| compound | symmetry | functional | result |
|---|---|---|---|
| Fe5W2SiB2 | P4/mbm, No. 127 | r²SCAN | B quadrupolar coupling magnitude 0.101 MHz; highest nuclear quadrupole resonance frequency of boron 0.058 MHz |
| NaInSnBr4 | P21/m | r2SCAN+rVV10 | In quadrupolar coupling magnitude 190 MHz; highest nuclear quadrupole resonance frequency of indium 30.8 MHz; EFG tensor eigenvalue V_zz for Sn -11.9 ×10²¹ V/m²; Sn quadrupolar asymmetry parameter η_Q 0.19 |
| In2Ru2LaB | P4/mmm, No. 123 | r²SCAN | Ru quadrupolar coupling magnitude 75.0 MHz; highest nuclear quadrupole resonance frequency of ruthenium 21.9 MHz; EFG tensor eigenvalue V_zz for In -1.87 ×10²¹ V/m²; In quadrupolar asymmetry parameter η_Q 0.00; In quadrupolar coupling magnitude 34.8 MHz; highest nuclear quadrupole resonance frequency of indium 5.81 MHz |
| LaZn2Al2 | I4/mmm | r²SCAN | Zn quadrupolar coupling magnitude 0.320 MHz; highest nuclear quadrupole resonance frequency of zinc 0.096 MHz; EFG tensor eigenvalue V_zz for Al -1.93 ×10²¹ V/m²; Al quadrupolar asymmetry parameter η_Q 0.00; Al quadrupolar coupling magnitude 6.83 MHz; highest nuclear quadrupole resonance frequency of aluminum 2.05 MHz |
| ZnNa2AsH | P21/m, No. 11 | r²SCAN | As quadrupolar coupling magnitude 35.0 MHz; highest nuclear quadrupole resonance frequency of arsenic 18.0 MHz; EFG tensor eigenvalue V_zz for H 0.55 ×10²¹ V/m²; H quadrupolar asymmetry parameter η_Q 0.06; H quadrupolar coupling magnitude 0.038 MHz; highest nuclear quadrupole resonance frequency of hydrogen 0.029 MHz |
| C14H15N3OS | P21, No. 4 | r2SCAN+rVV10 | S quadrupolar coupling magnitude 26.6 MHz; highest nuclear quadrupole resonance frequency of sulfur 13.8 MHz |
| melilite-type Be2LiNa2F7 | - | r²SCAN | Li quadrupolar coupling magnitude 0.028 MHz; highest nuclear quadrupole resonance frequency of lithium 0.014 MHz; EFG tensor eigenvalue V_zz for Be 0.36 ×10²¹ V/m²; Be quadrupolar asymmetry parameter η_Q 0.57; Be quadrupolar coupling magnitude 0.455 MHz; highest nuclear quadrupole resonance frequency of beryllium 0.239 MHz |
| AlRh5Ca2Si2 | P4/mbm, No. 127 | r²SCAN | Al quadrupolar coupling magnitude 4.86 MHz; highest nuclear quadrupole resonance frequency of aluminum 1.46 MHz; EFG tensor eigenvalue V_zz for Si 0.41 ×10²¹ V/m²; Si quadrupolar asymmetry parameter η_Q 0.07 |
| CuAlI2Cl2 | C2 | r2SCAN+rVV10 | Al quadrupolar coupling magnitude 1.85 MHz; highest nuclear quadrupole resonance frequency of aluminum 0.556 MHz; EFG tensor eigenvalue V_zz for I 39.5 ×10²¹ V/m²; I quadrupolar asymmetry parameter η_Q 0.78; I quadrupolar coupling magnitude 657 MHz; highest nuclear quadrupole resonance frequency of iodine 180 MHz |
| BiSr3As | Pmmn, No. 59 | r2SCAN+rVV10 | As quadrupolar coupling magnitude 16.8 MHz; highest nuclear quadrupole resonance frequency of arsenic 9.60 MHz |
| Rh6MnCr2 | C2/m, No. 12 | r²SCAN | Mn quadrupolar coupling magnitude 12.5 MHz; highest nuclear quadrupole resonance frequency of manganese 3.74 MHz |
| Eu2H3I | P-3m1 | r²SCAN | I quadrupolar coupling magnitude 196 MHz; highest nuclear quadrupole resonance frequency of iodine 58.7 MHz |
| ZnRb2Ge2O6 | C2221, No. 20 | r²SCAN | Zn quadrupolar coupling magnitude 7.76 MHz; highest nuclear quadrupole resonance frequency of zinc 2.27 MHz; EFG tensor eigenvalue V_zz for Ge -7.95 ×10²¹ V/m²; Ge quadrupolar asymmetry parameter η_Q 0.49; Ge quadrupolar coupling magnitude 37.7 MHz; highest nuclear quadrupole resonance frequency of germanium 6.15 MHz |
| NaCsBr2 | P4/nmm, No. 129 | r2SCAN+rVV10 | Na quadrupolar coupling magnitude 0.079 MHz; highest nuclear quadrupole resonance frequency of sodium 0.039 MHz |
| Co2CrCa4C5 | C2/m, No. 12 | r²SCAN | Co quadrupolar coupling magnitude 82.3 MHz; highest nuclear quadrupole resonance frequency of cobalt 17.6 MHz |
| ReCaSr2O6 | P21/c, No. 14 | r²SCAN | Ca quadrupolar coupling magnitude 0.906 MHz; highest nuclear quadrupole resonance frequency of calcium 0.187 MHz; EFG tensor eigenvalue V_zz for Re 18.9 ×10²¹ V/m²; Re quadrupolar asymmetry parameter η_Q 0.58; Re quadrupolar coupling magnitude 888 MHz; highest nuclear quadrupole resonance frequency of rhenium 252 MHz |
| LaTl2RbCl6 | R3, No. 146 | r2SCAN+rVV10 | La quadrupolar coupling magnitude 12.5 MHz; highest nuclear quadrupole resonance frequency of lanthanum 2.68 MHz |
| GaAgMg | P-62m, No. 189 | r²SCAN | Ga quadrupolar coupling magnitude 21.5 MHz; highest nuclear quadrupole resonance frequency of gallium 11.0 MHz |
| BaNaSbS3 | P21/c, No. 14 | r2SCAN+rVV10 | Ba quadrupolar coupling magnitude 12.2 MHz; highest nuclear quadrupole resonance frequency of barium 6.10 MHz; EFG tensor eigenvalue V_zz for Sb -25.7 ×10²¹ V/m²; Sb quadrupolar asymmetry parameter η_Q 0.17; Sb quadrupolar coupling magnitude 338 MHz; highest nuclear quadrupole resonance frequency of antimony 101 MHz |
| MoTiC2 | R-3m, No. 166 | r²SCAN | Mo quadrupolar coupling magnitude 2.97 MHz; highest nuclear quadrupole resonance frequency of molybdenum 0.891 MHz; EFG tensor eigenvalue V_zz for C -0.25 ×10²¹ V/m²; C quadrupolar asymmetry parameter η_Q 0.00 |
| CsKTl2Br4 | P2/m | r2SCAN+rVV10 | K quadrupolar coupling magnitude 0.565 MHz; highest nuclear quadrupole resonance frequency of potassium 0.323 MHz |
| Ti2MoAl3 | Cmmm | r²SCAN | Mo quadrupolar coupling magnitude 0.333 MHz; highest nuclear quadrupole resonance frequency of molybdenum 0.100 MHz |
| MoKCsF6 | P-31c, No. 163 | r2SCAN+U | K quadrupolar coupling magnitude 2.81 MHz; highest nuclear quadrupole resonance frequency of potassium 1.40 MHz; EFG tensor eigenvalue V_zz for Mo 19.1 ×10²¹ V/m²; Mo quadrupolar asymmetry parameter η_Q 0.00; Mo quadrupolar coupling magnitude 10.2 MHz; highest nuclear quadrupole resonance frequency of molybdenum 3.06 MHz |
| TiTbGe | P4/nmm, No. 129 | r²SCAN | Ge quadrupolar coupling magnitude 6.94 MHz; highest nuclear quadrupole resonance frequency of germanium 1.16 MHz |
| (NS2)(AsF6) | C2/m | r2SCAN+rVV10 | N quadrupolar coupling magnitude 0.314 MHz; highest nuclear quadrupole resonance frequency of nitrogen 0.269 MHz; EFG tensor eigenvalue V_zz for S 15.4 ×10²¹ V/m²; S quadrupolar asymmetry parameter η_Q 0.01; S quadrupolar coupling magnitude 25.8 MHz; highest nuclear quadrupole resonance frequency of sulfur 12.9 MHz |
| Co2LaB2 | I4/mmm, No. 139 | r²SCAN | Co quadrupolar coupling magnitude 18.0 MHz; highest nuclear quadrupole resonance frequency of cobalt 3.86 MHz; EFG tensor eigenvalue V_zz for B 0.88 ×10²¹ V/m²; B quadrupolar asymmetry parameter η_Q 0.00; B quadrupolar coupling magnitude 0.861 MHz; highest nuclear quadrupole resonance frequency of boron 0.430 MHz |
| GaCuCaBa | R3m, No. 160 | r2SCAN+rVV10 | Ca quadrupolar coupling magnitude 1.50 MHz; highest nuclear quadrupole resonance frequency of calcium 0.322 MHz; EFG tensor eigenvalue V_zz for Cu 6.29 ×10²¹ V/m²; Cu quadrupolar asymmetry parameter η_Q 0.00; Cu quadrupolar coupling magnitude 33.5 MHz; highest nuclear quadrupole resonance frequency of copper 16.7 MHz |
| CuK2Cs3Sb2 | R-3m, No. 166 | r2SCAN+rVV10 | Cu quadrupolar coupling magnitude 48.6 MHz; highest nuclear quadrupole resonance frequency of copper 24.3 MHz; EFG tensor eigenvalue V_zz for Sb 1.63 ×10²¹ V/m²; Sb quadrupolar asymmetry parameter η_Q 0.00; Sb quadrupolar coupling magnitude 21.5 MHz; highest nuclear quadrupole resonance frequency of antimony 6.44 MHz |
| SrRb3Cs2Br6 | C2/m, No. 12 | r2SCAN+rVV10 | Sr quadrupolar coupling magnitude 6.88 MHz; highest nuclear quadrupole resonance frequency of strontium 1.15 MHz |
| Mg2LaN2 | P-3m1, No. 164 | r²SCAN | Mg quadrupolar coupling magnitude 4.99 MHz; highest nuclear quadrupole resonance frequency of magnesium 1.50 MHz; EFG tensor eigenvalue V_zz for N 0.31 ×10²¹ V/m²; N quadrupolar asymmetry parameter η_Q 0.00; N quadrupolar coupling magnitude 0.155 MHz; highest nuclear quadrupole resonance frequency of nitrogen 0.116 MHz |
| ZrH2I2Br2 | C2/m, No. 12 | r2SCAN+rVV10 | H quadrupolar coupling magnitude 0.220 MHz; highest nuclear quadrupole resonance frequency of hydrogen 0.165 MHz; EFG tensor eigenvalue V_zz for I -39.4 ×10²¹ V/m²; I quadrupolar asymmetry parameter η_Q 0.08; I quadrupolar coupling magnitude 655 MHz; highest nuclear quadrupole resonance frequency of iodine 196 MHz |
| CrKP2Se4S3 | C2, No. 5 | r2SCAN+rVV10 | Cr quadrupolar coupling magnitude 4.95 MHz; highest nuclear quadrupole resonance frequency of chromium 2.48 MHz; EFG tensor eigenvalue V_zz for P 3.43 ×10²¹ V/m²; P quadrupolar asymmetry parameter η_Q 0.11 |